DFT results

[DFT-r2SCAN] K₄Zn₂SnGe (space group #38): average Bader charge of K = 0.73 e, average Bader charge of Zn = -0.24 e, average Bader charge of Sn = -1.22 e, average Bader charge of Ge = -1.23 e
[r2SCAN+U] Rb₂CaVF₆ (space group #225): average Bader charge of Rb = 0.90 e, average Bader charge of Ca = 1.66 e, average Bader charge of V = 1.62 e, average Bader charge of F = -0.85 e
[DFT-r2SCAN] Ra₂SrSc₂O₆ (space group #139): average Bader charge of Ra = 1.56 e, average Bader charge of Sr = 1.59 e, average Bader charge of Sc = 1.99 e, average Bader charge of O = -1.45 e
[DFT-r2SCAN] NiSn (space group P63/mmc): average Bader charge of Ni = -0.43 e, average Bader charge of Sn = 0.43 e
[r2SCAN+rVV10] Cs6Pb2O5 (space group P-1): average Bader charge of Cs = 0.78 e, average Bader charge of Pb = 0.95 e, average Bader charge of O = -1.32 e
[r2SCAN+rVV10] CuScSn2Se5 (space group Cmc21): average Bader charge of Cu = 0.42 e, average Bader charge of Sc = 1.76 e, average Bader charge of Sn = 1.01 e, average Bader charge of Se = -0.84 e
[r2SCAN+rVV10] Pb₂P₂Se₆ (space group #14): average Bader charge of Pb = 1.04 e, average Bader charge of P = 0.41 e, average Bader charge of Se = -0.48 e
[DFT-r2SCAN] La2MgTiO6 (space group C2/m): average Bader charge of La = 2.14 e, average Bader charge of Mg = 1.75 e, average Bader charge of Ti = 2.32 e, average Bader charge of O = -1.39 e
[r2SCAN+rVV10] BaSrSeF₂ (space group #99): average Bader charge of Ba = 1.56 e, average Bader charge of Sr = 1.63 e, average Bader charge of Se = -1.46 e, average Bader charge of F = -0.87 e
[DFT-r2SCAN] Mg₂Pt₃Al (space group #65): average Bader charge of Mg = 1.62 e, average Bader charge of Pt = -1.80 e, average Bader charge of Al = 2.14 e
[DFT-r2SCAN] Nb₃W₂Mo (space group #74): average Bader charge of Nb = 0.65 e, average Bader charge of W = -0.73 e, average Bader charge of Mo = -0.48 e
[DFT-r2SCAN] MgIn2O4 (space group Imma): average Bader charge of Mg = 1.76 e, average Bader charge of In = 1.90 e, average Bader charge of O = -1.39 e
[DFT-r2SCAN] NbIrGe (space group #62): average Bader charge of Nb = 1.29 e, average Bader charge of Ir = -1.15 e, average Bader charge of Ge = -0.15 e
[DFT-r2SCAN] Sc5Pt2Au (space group Pbam): average Bader charge of Sc = 1.53 e, average Bader charge of Pt = -2.57 e, average Bader charge of Au = -2.53 e
[r2SCAN+rVV10] InBi2 (space group P21/m): average Bader charge of In = 0.28 e, average Bader charge of Bi = -0.14 e
[r2SCAN+rVV10] C₁₇H₁₃F₅N₂O₂ (space group #2): average Bader charge of C = 0.41 e, average Bader charge of H = 0.12 e, average Bader charge of O = -1.25 e, average Bader charge of N = -1.33 e, average Bader charge of F = -0.67 e
[DFT-r2SCAN] Mg₅CdS₆ (space group #12): average Bader charge of Mg = 1.71 e, average Bader charge of Cd = 1.04 e, average Bader charge of S = -1.60 e
[DFT-r2SCAN] CsBC3BrF9 (space group P213): average Bader charge of Cs = 0.94 e, average Bader charge of B = 1.95 e, average Bader charge of C = 1.28 e, average Bader charge of Br = -0.58 e, average Bader charge of F = -0.68 e
[DFT-r2SCAN] Hf3MoZn2 (space group Cmmm): average Bader charge of Hf = 1.17 e, average Bader charge of Mo = -1.42 e, average Bader charge of Zn = -1.04 e
[DFT-r2SCAN] La₅Sn₃P (space group #193): average Bader charge of La = 1.43 e, average Bader charge of Sn = -1.82 e, average Bader charge of P = -1.69 e
[r2SCAN+rVV10] La₄Sb₃S (space group #13): average Bader charge of La = 1.60 e, average Bader charge of Sb = -1.64 e, average Bader charge of S = -1.47 e
[DFT-r2SCAN] LaPdSn₄ (space group #63): average Bader charge of La = 1.42 e, average Bader charge of Pd = -0.83 e, average Bader charge of Sn = -0.15 e
[DFT-r2SCAN] EuNi2Ga3 (space group Cmcm): average Bader charge of Eu = 1.25 e, average Bader charge of Ni = -0.48 e, average Bader charge of Ga = -0.10 e
[r2SCAN+rVV10] Ba2GaSnSe5 (space group Cmc21): average Bader charge of Ba = 1.45 e, average Bader charge of Ga = 1.02 e, average Bader charge of Sn = 1.12 e, average Bader charge of Se = -1.01 e
[r2SCAN+U+rVV10] NH₄Ti(C₂O₄)₂·2H₂O (space group #181): average Bader charge of N = -1.20 e, average Bader charge of H = 0.57 e, average Bader charge of Ti = 2.14 e, average Bader charge of C = 1.74 e, average Bader charge of O = -1.25 e
[r2SCAN+rVV10] Ag₅Sn₂Te₇ (space group #5): average Bader charge of Ag = 0.13 e, average Bader charge of Sn = 0.79 e, average Bader charge of Te = -0.32 e
[DFT-r2SCAN] HoCr2Al20 (space group Fd-3m): average Bader charge of Ho = 1.35 e, average Bader charge of Cr = -1.62 e, average Bader charge of Al = 0.09 e
[r2SCAN+rVV10] Rb2Ag2NpS4 (space group C2/m): average Bader charge of Rb = 0.81 e, average Bader charge of Ag = 0.31 e, average Bader charge of Np = 2.01 e, average Bader charge of S = -1.06 e
[DFT-r2SCAN] Sc₃PtSi₃ (space group #62): average Bader charge of Sc = 1.51 e, average Bader charge of Pt = -1.96 e, average Bader charge of Si = -0.86 e
[DFT-r2SCAN] YRhPdSn (space group #216): average Bader charge of Y = 1.69 e, average Bader charge of Rh = -1.03 e, average Bader charge of Pd = -0.81 e, average Bader charge of Sn = 0.16 e
[DFT-r2SCAN] Ni₁₅GaAl₄ (space group #123): average Bader charge of Ni = -0.58 e, average Bader charge of Ga = 0.46 e, average Bader charge of Al = 2.05 e
[r2SCAN+U] Ba₃CrO₅ (space group #140): average Bader charge of Ba = 1.55 e, average Bader charge of Cr = 1.90 e, average Bader charge of O = -1.31 e